[r2SCAN with HSE06 band edges] pseudowollastonite-type barium germanate, oxygen interstitial, at the chemical potential limit most favorable to the defect: formation energy with Fermi level at valence band top (charge +1) = 0.96 eV, formation energy with Fermi level at valence band top (charge 0) = 2.25 eV, formation energy with Fermi level at valence band top (charge -1) = 5.60 eV, formation energy with Fermi level at valence band top (charge -2) = 7.66 eV
[r2SCAN+rVV10 with HSE06 band edges] ordered CdTe0.875Se0.125 (F-43m, #216), selenium interstitial, at the chemical potential limit most favorable to the defect: formation energy with Fermi level at valence band top (charge +2) = 1.50 eV, formation energy with Fermi level at valence band top (charge 0) = 1.48 eV, formation energy with Fermi level at valence band top (charge -1) = 3.84 eV, formation energy with Fermi level at valence band top (charge -2) = 5.11 eV
[r2SCAN with HSE06 band edges] Ti2ZrPb3O9 (Cm, #8), substitutional aluminum on the titanium site, 2a site (0.31, 0, 0.82), most favorable growth conditions for the defect: formation energy with Fermi level at valence band top (charge +1) = 1.30 eV, formation energy with Fermi level at valence band top (charge -1) = 1.72 eV
[r2SCAN with HSE06 band edges] Ga2Ca5As6 (Pbam, #55), missing gallium atom, at the chemical potential limit most favorable to the defect (remark: further charges may be stable): formation energy with Fermi level at valence band top (charge -3) = 2.85 eV
[r2SCAN with HSE06 band edges] InGaO3 (R-3), Cl on O's site, in the growth that favours it most (remark: further charges may be stable): formation energy with Fermi level at valence band top (charge 0) = 2.60 eV
[r2SCAN with HSE06 band edges] AgSrAsO4 (Cmcm, #63), substitutional fluorine on the oxygen site, 8f site at (0, 0.25, 0.56), in equilibrium with the host's decomposition products: formation energy with Fermi level at valence band top (charge +1) = 0.22 eV, formation energy with Fermi level at valence band top (charge -1) = 3.75 eV
[r2SCAN+rVV10 with HSE06 band edges] Al2SiTe (I-42d), B on Si's site, in the growth that favours it most: formation energy with Fermi level at valence band top (charge 0) = 1.56 eV, formation energy with Fermi level at valence band top (charge -1) = 1.61 eV
[r2SCAN+rVV10 with HSE06 band edges] GaAgTeSe (Cc, #9), substitutional fluorine on the selenium site, at the chemical potential limit most favorable to the defect: formation energy with Fermi level at valence band top (charge +1) = 1.11 eV, formation energy with Fermi level at valence band top (charge 0) = 2.24 eV, formation energy with Fermi level at valence band top (charge -1) = 2.58 eV
[r2SCAN+rVV10 with HSE06 band edges] ordered Ga0.5Al0.5Sb (I-42d, #122), substitutional iron on the gallium site, at the chemical potential limit most favorable to the defect: formation energy with Fermi level at valence band top (charge +1) = 2.00 eV, formation energy with Fermi level at valence band top (charge 0) = 1.36 eV, formation energy with Fermi level at valence band top (charge -1) = 1.87 eV, formation energy with Fermi level at valence band top (charge -2) = 3.12 eV
[r2SCAN+rVV10 with HSE06 band edges] Sn2PaK3S6 (C2/m, #12), missing potassium atom, 4g site at (0, 0.32, 0), under growth conditions most favorable to the defect: formation energy with Fermi level at valence band top (charge +1) = 1.21 eV, formation energy with Fermi level at valence band top (charge 0) = 0.88 eV, formation energy with Fermi level at valence band top (charge -1) = 0.91 eV
[r2SCAN with HSE06 band edges] TaBi3O7 (P-1, #2), hydrogen interstitial defect, at the chemical potential limit most favorable to the defect (remark: further charges may be stable): formation energy with Fermi level at valence band top (charge +1) = -1.36 eV, formation energy with Fermi level at valence band top (charge -1) = 4.08 eV
[r2SCAN+rVV10 with HSE06 band edges] NaLi2CuBr4 (I-42m), Mg on Li's site, in equilibrium with the phases into which the crystal would decompose: formation energy with Fermi level at valence band top (charge +1) = -0.06 eV, formation energy with Fermi level at valence band top (charge 0) = 3.06 eV, formation energy with Fermi level at valence band top (charge -1) = 6.19 eV
[r2SCAN with HSE06 band edges] zircon-type LuVO4 (I41/amd), Lu vacancy, in the growth that favours it most (remark: further charges may be stable): formation energy with Fermi level at valence band top (charge +3) = 4.70 eV, formation energy with Fermi level at valence band top (charge +2) = 4.78 eV, formation energy with Fermi level at valence band top (charge +1) = 5.36 eV, formation energy with Fermi level at valence band top (charge 0) = 6.95 eV, formation energy with Fermi level at valence band top (charge -1) = 7.99 eV, formation energy with Fermi level at valence band top (charge -2) = 9.76 eV
[r2SCAN with HSE06 band edges] ordered Mg0.75Zn0.25O (Cm, #8), hydrogen interstitial defect, at the chemical potential limit most favorable to the defect: formation energy with Fermi level at valence band top (charge +1) = -1.15 eV, formation energy with Fermi level at valence band top (charge -1) = 6.30 eV
[r2SCAN+rVV10 with HSE06 band edges] ordered Mg0.5Cd0.5Te (P3m1, #156), hydrogen interstitial defect, at the chemical potential limit most favorable to the defect: formation energy with Fermi level at valence band top (charge +1) = 0.85 eV, formation energy with Fermi level at valence band top (charge -1) = 3.08 eV
[r2SCAN with HSE06 band edges] ordered Mg0.25Cd0.75O (Pmmm, #47), substitutional fluorine on the oxygen site, 1e site, x = 0, y = 0.5, z = 0, in the growth limit that most favours the defect (remark: further charges may be stable; Its formation energy is below zero at every Fermi level, so either the crystal takes up this defect in bulk, or a competing phase that would limit it isn't listed): formation energy with Fermi level at valence band top (charge +1) = -1.56 eV, formation energy with Fermi level at valence band top (charge 0) = -0.28 eV
[r2SCAN with HSE06 band edges] Hf2ON2 (P1, #1), hafnium interstitial, at the chemical potential limit most favorable to the defect (remark: further charges may be stable): formation energy with Fermi level at valence band top (charge +4) = -2.00 eV, formation energy with Fermi level at valence band top (charge +3) = -0.34 eV, formation energy with Fermi level at valence band top (charge +2) = 1.59 eV, formation energy with Fermi level at valence band top (charge +1) = 4.22 eV, formation energy with Fermi level at valence band top (charge 0) = 6.97 eV, formation energy with Fermi level at valence band top (charge -1) = 10.05 eV
[r2SCAN with HSE06 band edges] Sr3B6O11F2 (P21, #4), substitutional sulfur on the fluorine site, 2a site (0.37, 0.92, 0.39), most favorable growth conditions for the defect: formation energy with Fermi level at valence band top (charge +3) = -2.14 eV, formation energy with Fermi level at valence band top (charge +2) = -1.57 eV, formation energy with Fermi level at valence band top (charge 0) = 1.67 eV, formation energy with Fermi level at valence band top (charge -1) = 4.57 eV
[r2SCAN+rVV10 with HSE06 band edges] ZnTe (F-43m), As on Te's site, in the growth that favours it most: formation energy with Fermi level at valence band top (charge +1) = 1.45 eV, formation energy with Fermi level at valence band top (charge 0) = 0.93 eV, formation energy with Fermi level at valence band top (charge -1) = 1.00 eV
[r2SCAN with HSE06 band edges] AuAsO4 (C2/c, #15), substitutional germanium on the arsenic site, reservoirs: phases into which the host would decompose (remark: further charges may be stable): formation energy with Fermi level at valence band top (charge +1) = 3.14 eV, formation energy with Fermi level at valence band top (charge 0) = 2.52 eV, formation energy with Fermi level at valence band top (charge -1) = 4.03 eV
[r2SCAN with HSE06 band edges] Na2Ge3P3 (C2/m), S on P's site, site 4i at 0.25 0 0.8, in the growth that favours it most (remark: further charges may be stable): formation energy with Fermi level at valence band top (charge +1) = 0.24 eV
[r2SCAN with HSE06 band edges] diamond-cubic germanium (Fd-3m, #227), substitutional barium atom, at the chemical potential limit most favorable to the defect (remark: further charges may be stable): formation energy with Fermi level at valence band top (charge 0) = 3.90 eV, formation energy with Fermi level at valence band top (charge -1) = 4.42 eV, formation energy with Fermi level at valence band top (charge -2) = 5.09 eV
[r2SCAN+rVV10 with HSE06 band edges] tetradymite (Bi2Te2S) (R-3m, #166), substitutional fluorine on the tellurium site, at the chemical potential limit most favorable to the defect (remark: further charges may be stable): formation energy with Fermi level at valence band top (charge +1) = 0.26 eV, formation energy with Fermi level at valence band top (charge 0) = 1.05 eV
[r2SCAN+rVV10 with HSE06 band edges] Nb6LiCl19 (Pmma, #51), hydrogen interstitial defect, at the chemical potential limit most favorable to the defect: formation energy with Fermi level at valence band top (charge +1) = 0.55 eV, formation energy with Fermi level at valence band top (charge 0) = 1.40 eV, formation energy with Fermi level at valence band top (charge -1) = 2.94 eV
[r2SCAN with HSE06 band edges] SrSc2Se4O12 (P-1, #2), substitutional manganese on the scandium site, 1e site, x = 0.5, y = 0.5, z = 0, in the growth limit that most favours the defect (remark: further charges may be stable): formation energy with Fermi level at valence band top (charge -1) = 2.88 eV
[r2SCAN with HSE06 band edges] Bi2SiO5 (Cmc21), F on O's site, site 8b at 0.25 0.49 0.22, in the growth that favours it most: formation energy with Fermi level at valence band top (charge +1) = -1.97 eV, formation energy with Fermi level at valence band top (charge 0) = 1.62 eV, formation energy with Fermi level at valence band top (charge -1) = 5.32 eV
[r2SCAN with HSE06 band edges] TiSrN2 (P4/nmm, #129), substitutional sulfur on the nitrogen site, 2c position, (x, y, z) = (0.25, 0.25, 0.68), growth chemical potentials minimizing the defect's E_form (remark: further charges may be stable): formation energy with Fermi level at valence band top (charge 0) = 2.23 eV
[r2SCAN with HSE06 band edges] Ag2BeSiS4 (I-4), Si vacancy, in the growth that favours it most (remark: further charges may be stable): formation energy with Fermi level at valence band top (charge +2) = 0.88 eV, formation energy with Fermi level at valence band top (charge +1) = 1.59 eV, formation energy with Fermi level at valence band top (charge 0) = 2.49 eV, formation energy with Fermi level at valence band top (charge -2) = 5.35 eV, formation energy with Fermi level at valence band top (charge -3) = 7.31 eV, formation energy with Fermi level at valence band top (charge -4) = 10.02 eV
[r2SCAN with HSE06 band edges] BiScO4 (Cmmm), Zr on Sc's site, in equilibrium with the phases into which the crystal would decompose (remark: further charges may be stable): formation energy with Fermi level at valence band top (charge +1) = -1.50 eV
[r2SCAN with HSE06 band edges] Hf2ZrPt4Sb4 (I-42m), Te on Sb's site, site 4c at 0 0.5 0, in the growth that favours it most (remark: further charges may be stable): formation energy with Fermi level at valence band top (charge +1) = -0.11 eV, formation energy with Fermi level at valence band top (charge 0) = 1.33 eV
[r2SCAN+rVV10 with HSE06 band edges] BiSbTe3 (R3m, #160), substitutional lead on the bismuth site, at the chemical potential limit most favorable to the defect: formation energy with Fermi level at valence band top (charge 0) = 0.32 eV, formation energy with Fermi level at valence band top (charge -1) = 0.32 eV
[r2SCAN with HSE06 band edges] Ba6SrZrB6O18 (R-3, #148), missing oxygen atom, 18f site at (0.01, 0.26, 0.2), most favorable growth conditions for the defect: formation energy with Fermi level at valence band top (charge +2) = -5.42 eV, formation energy with Fermi level at valence band top (charge +1) = -1.26 eV, formation energy with Fermi level at valence band top (charge 0) = 2.00 eV, formation energy with Fermi level at valence band top (charge -1) = 7.33 eV